First-principles data

r2SCAN meta-GGA run on cubic TaMn4Al (F-43m) finished: energy above hull = 87 meV/atom, cohesive energy = 4.16 eV/atom, states at Fermi level = 0.75 per eV per atom, unenhanced Sommerfeld coefficient = 10.62 mJ/(mol K²), density = 8.93 g/cm³, formation energy with spin-orbit coupling = -0.083 eV/atom
r2SCAN meta-GGA run on monoclinic TaW (Cm) finished: energy above hull = 13 meV/atom, cohesive energy = 8.06 eV/atom, states at Fermi level = 0.69 per eV per atom, unenhanced Sommerfeld coefficient = 3.26 mJ/(mol K²), density = 17.98 g/cm³, formation energy with spin-orbit coupling = -0.091 eV/atom
r2SCAN meta-GGA run on cubic ScCoIrAl (F-43m) finished: energy above hull = 51 meV/atom, cohesive energy = 5.65 eV/atom, states at Fermi level = 0.10 per eV per atom, unenhanced Sommerfeld coefficient = 0.96 mJ/(mol K²), density = 9.39 g/cm³, formation energy with spin-orbit coupling = -0.768 eV/atom
r2SCAN, harmonic, at constant volume run on Co4GaGe3 (R3) finished: harmonic heat capacity at 298 K by r2SCAN = 184.0 J/(mol K)
r2SCAN meta-GGA run on Mo0.63Si0.37 amorphous alloy (remark: a learned potential made the glass) finished: states at Fermi level = 0.61 per eV per atom, bare Sommerfeld coefficient = 1.7 ×10⁻⁴ k_B/K per atom
r2SCAN meta-GGA run on monoclinic LaYNi (P21/m) finished: energy above hull = 42 meV/atom, cohesive energy = 4.44 eV/atom, states at Fermi level = 0.82 per eV per atom, unenhanced Sommerfeld coefficient = 5.79 mJ/(mol K²), density = 5.89 g/cm³
r2SCAN+rVV10 run on SiAs4Se8 (F-43m) finished: isochoric heat capacity (50 K) = 127 J/(mol K), isochoric heat capacity (100 K) = 226 J/(mol K), isochoric heat capacity (200 K) = 290 J/(mol K), isochoric heat capacity (298 K) = 307 J/(mol K), isochoric heat capacity (600 K) = 320 J/(mol K), isochoric heat capacity (1000 K) = 322 J/(mol K)
r2SCAN meta-GGA run on CaO (P63/mmc) finished: lowest optical phonon at the zone centre (negative if imaginary) = 203.8 cm⁻¹, mean linear thermal expansion coefficient at 300 K = 8.630 10⁻⁶/K, thermal expansion coefficient across the c axis at 300 K = 7.271 10⁻⁶/K, thermal expansion coefficient along the c axis at 300 K = 11.35 10⁻⁶/K, mean Grüneisen parameter at 300 K = 1.166, heat capacity at constant pressure at 300 K = 41.74 J/(mol K) [experiment: CaO (Fm-3m): linear thermal expansion coefficient 13 10⁻⁶/K (ceramic, 293 to 1273 K), linear thermal expansion coefficient 13.6 10⁻⁶/K (293 to 1473 K), linear thermal expansion coefficient 12.6 10⁻⁶/K (294 to 811 K), Grüneisen parameter 1.35 (300 K), heat capacity 42.18 J/(mol K) (300 K)]
r2SCAN+rVV10 run on orthorhombic La3SnS6 (Cmc21) finished: energy above hull = 76 meV/atom, cohesive energy = 5.44 eV/atom, states at Fermi level = 0.13 per eV per atom, unenhanced Sommerfeld coefficient = 3.0 mJ/(mol K²), density = 4.56 g/cm³, formation energy with spin-orbit coupling = -1.974 eV/atom
r2SCAN meta-GGA run on monoclinic Ca8NiAu2 (C2/m) finished: energy above hull = 52 meV/atom, cohesive energy = 2.90 eV/atom, states at Fermi level = 0.65 per eV per atom, unenhanced Sommerfeld coefficient = 16.9 mJ/(mol K²), density = 3.48 g/cm³, formation energy with spin-orbit coupling = -0.344 eV/atom
r2SCAN meta-GGA run on tetragonal Y6Sc2Al (P42/mnm) finished: energy above hull = 87 meV/atom, cohesive energy = 4.08 eV/atom, states at Fermi level = 1.00 per eV per atom, unenhanced Sommerfeld coefficient = 21.33 mJ/(mol K²), density = 4.07 g/cm³
PBEsol+DMFT run on tetragonal Ti4AlN4 (I4/m) finished: electronic heat capacity coefficient γ = 10.314 mJ/(mol K²)
r2SCAN meta-GGA run on Nb2WSi6 (C222) finished: energy above hull = 22 meV/atom, cohesive energy = 5.87 eV/atom, states at Fermi level = 0.28 per eV per atom, unenhanced Sommerfeld coefficient = 5.94 mJ/(mol K²), density = 7.03 g/cm³, formation energy with spin-orbit coupling = -0.431 eV/atom
PBEsol+DMFT run on tetragonal SrRuPF (P4/nmm) finished: electronic heat capacity coefficient γ = 3.352 mJ/(mol K²)
r2SCAN+rVV10 run on rhombohedral CuSbS3 (R-3) finished: isochoric heat capacity (50 K) = 28.0 J/(mol K), isochoric heat capacity (100 K) = 63.5 J/(mol K), isochoric heat capacity (200 K) = 101.0 J/(mol K), isochoric heat capacity (298 K) = 113.0 J/(mol K), isochoric heat capacity (600 K) = 121.5 J/(mol K), isochoric heat capacity (1000 K) = 123.5 J/(mol K)
r2SCAN meta-GGA run on trigonal SrY2S3 (P-3m1) finished: energy above hull = 14 meV/atom, cohesive energy = 5.47 eV/atom, states at Fermi level = 0.30 per eV per atom, unenhanced Sommerfeld coefficient = 4.32 mJ/(mol K²), density = 4.37 g/cm³
r2SCAN meta-GGA run on rhombohedral MgPd6P (R-3) finished: energy above hull = 82 meV/atom, cohesive energy = 4.16 eV/atom, states at Fermi level = 0.45 per eV per atom, unenhanced Sommerfeld coefficient = 8.56 mJ/(mol K²), density = 9.31 g/cm³
r2SCAN meta-GGA run on rhombohedral YSc2MgIn4 (R-3m) finished: energy above hull = 108 meV/atom, cohesive energy = 3.36 eV/atom, states at Fermi level = 0.56 per eV per atom, unenhanced Sommerfeld coefficient = 10.64 mJ/(mol K²), density = 5.84 g/cm³
PBEsol+DMFT run on tetragonal Hf4NiAs (P4/mcc) finished: electronic heat capacity coefficient γ = 11.112 mJ/(mol K²)
r2SCAN+rVV10 run on a-Sn0.39Ga0.22Zn0.22Al0.17O1.585 (remark: a learned potential made the glass) finished: vibrational entropy at 300 K = 2.29 k_B per atom, zero-point energy = 71.1 meV/atom
r2SCAN+rVV10 run on tetragonal Cu2InGaTe4 (I-4) finished: vibrational entropy (50 K) = 56.0 J/(mol K), vibrational entropy (100 K) = 138.4 J/(mol K), vibrational entropy (200 K) = 256.0 J/(mol K), vibrational entropy (298 K) = 331.2 J/(mol K), vibrational entropy (600 K) = 468.0 J/(mol K), vibrational entropy (1000 K) = 569.6 J/(mol K)
r2SCAN meta-GGA run on cubic Nb6SbTe (Pm-3) finished: energy above hull = 1 meV/atom, cohesive energy = 5.74 eV/atom, states at Fermi level = 0.41 per eV per atom, unenhanced Sommerfeld coefficient = 7.76 mJ/(mol K²), density = 9.14 g/cm³, formation energy with spin-orbit coupling = -0.307 eV/atom
r2SCAN+rVV10 run on AgBiO2 (P21/m) finished: vibrational entropy (50 K) = 18.8 J/(mol K), vibrational entropy (100 K) = 46.4 J/(mol K), vibrational entropy (200 K) = 89.6 J/(mol K), vibrational entropy (298 K) = 122.0 J/(mol K), vibrational entropy (600 K) = 186.0 J/(mol K), vibrational entropy (1000 K) = 235.6 J/(mol K)
PBEsol+DMFT run on hexagonal Ti4C2GeAl (P-6m2) finished: electronic heat capacity coefficient γ = 7.576 mJ/(mol K²)
r2SCAN meta-GGA run on trigonal CuRhAsO6 (P-31c) finished: isochoric heat capacity (50 K) = 17.1 J/(mol K), isochoric heat capacity (100 K) = 56.7 J/(mol K), isochoric heat capacity (200 K) = 124.2 J/(mol K), isochoric heat capacity (298 K) = 164.7 J/(mol K), isochoric heat capacity (600 K) = 206.1 J/(mol K), isochoric heat capacity (1000 K) = 217.8 J/(mol K)
r2SCAN meta-GGA run on monoclinic TaAs2 (C2/m) finished: isochoric heat capacity (50 K) = 15.3 J/(mol K), isochoric heat capacity (100 K) = 44.1 J/(mol K), isochoric heat capacity (200 K) = 64.5 J/(mol K), isochoric heat capacity (298 K) = 69.9 J/(mol K), isochoric heat capacity (600 K) = 73.5 J/(mol K), isochoric heat capacity (1000 K) = 74.4 J/(mol K)
r2SCAN+U run on cubic CaLa7Mn8O24 (Pm-3m) finished: energy above hull = 38 meV/atom, states at Fermi level = 0.07 per eV per atom, unenhanced Sommerfeld coefficient = 6.8 mJ/(mol K²), density = 6.48 g/cm³
PBEsol+DMFT run on orthorhombic Nb2Al3 (Cmcm) finished: electronic heat capacity coefficient γ = 8.115 mJ/(mol K²)
first-order quasi-harmonic phonons in HSE06 (with r2SCAN's k-mesh correction) run on CaAs2O6 (P-31m) finished: mean linear thermal expansion at 300 K by HSE06 = 6.0 10⁻⁶/K, mean linear thermal expansion from 300 to 1000 K by HSE06 = 7.5 10⁻⁶/K, mean Grüneisen parameter at 300 K by HSE06 = 0.86, thermal pressure coefficient at 300 K by HSE06 = 2.11 MPa/K, Reuss bulk modulus at 300 K by HSE06 = 116.0 GPa, heat capacity at constant pressure at 300 K by HSE06 = 153.9 J/(mol K)
PBEsol+DMFT run on monoclinic V2Zr2Se7Te (Pm), using the Hf2Zr2Se7Te cell parameters finished: electronic heat capacity coefficient γ = 114.42 mJ/(mol K²)
PBEsol+DMFT run on trigonal HfNb3CN3 (P3m1), using the HfZr3CN3 cell parameters finished: electronic heat capacity coefficient γ = 7.640 mJ/(mol K²)
self-consistent phonons (a learned potential corrected by r2SCAN, on DFT's structure as the potential relaxed it when warm) run on orthorhombic AgGaO2 (Pna21) finished: temperature from which it is stable by SCPH in a potential corrected to r2SCAN = 0.0 K, anharmonicity σ, without zero-point motion, at 300 K by SCPH in a potential corrected to r2SCAN = 0.24, static frequency of the softest mode that doubles the cell at 300 K by SCPH in a potential corrected to r2SCAN = 31 cm⁻¹, static frequency of the lowest optical mode at Γ at 300 K by SCPH in a potential corrected to r2SCAN = 41 cm⁻¹, lowest static frequency in the superlattice at 300 K by SCPH in a potential corrected to r2SCAN = 31 cm⁻¹, vibrational entropy at 300 K by SCPH in a potential corrected to r2SCAN = 109.6 J/(mol K)